Computed values

Pd3Ge (Immm, no. 71) by DFT-r2SCAN -> bulk modulus B 161 GPa
yttrium platinum borocarbide (I4/mmm, no. 139) by DFT-r2SCAN -> volume 13 Å3/atom
Y3Ni6Ga2 (Im-3m, no. 229), (211) facet, terminated by half a layer of Ga over Y by DFT-r2SCAN -> direction-averaged surface stress (tensile positive) 0.9 N/m
lithium ozonide (Imm2, no. 44), (100) facet, 4.1 Å film by DFT (LDA) -> near-Fermi-level density of states (DOS, window half-width ≈ 0.2 eV) 0.663 states/eV per atom
C12H14CoN4O5Se2 (P-1, no. 2) by r2SCAN+rVV10 -> C45 0.0 GPa, C46 -0.2 GPa, C56 0.5 GPa
ZrRh2Si2 (I4/mmm) by DFT-r2SCAN -> real permittivity ε′ at 633 nm -1.1, dielectric loss factor ε″ at 633 nm wavelength 20
TiMo5Ga2 (P-4m2, no. 115) by DFT-r2SCAN -> real permittivity ε′ at 633 nm 5.2, dielectric loss factor ε″ at 633 nm wavelength 30
AgPtF5 (C2/c, no. 15) by DFT-r2SCAN -> hydrostatic pressure coefficient of the energy gap 0.6 meV/GPa, theoretical band gap volume deformation potential -0.02 eV, theoretical direct-gap volume deformation potential a_V -0.17 eV, incompressibility K 34.4 GPa
Cu2GaBSe4 (I-4, no. 82) by DFT-r2SCAN -> dimensionless Fröhlich coupling strength for electrons 0.152, e⁻ polaron binding energy 4.9 meV, conduction-band polaron mass 0.14 m_e, Fröhlich coupling constant α for holes 0.356, hole-polaron binding energy E_b 12 meV, mean LO phonon frequency ω_LO 33 meV
NdPd2Ge (Pnma, no. 62) by DFT-r2SCAN -> C11 155 GPa, C12 96.2 GPa, C13 94.9 GPa, C22 194 GPa, C23 87.5 GPa, C33 155 GPa
orthorhombic PdS2 (Pbca), at 300 K by r2SCAN+rVV10 -> lattice thermal conductivity κ_L in the a direction 30 W m⁻¹ K⁻¹, κ_L,b 34 W m⁻¹ K⁻¹, lattice thermal conductivity along the c axis 3.0 W m⁻¹ K⁻¹
ScWN3 (P21/m, no. 11), at 300 K by DFT-r2SCAN -> cubic anharmonic force as a percentage of the harmonic force at classical thermal displacements 13, 4ph percentage of the scattering rate of heat-carrying modes 3, off-diagonal contribution to lattice thermal conductivity in percent 1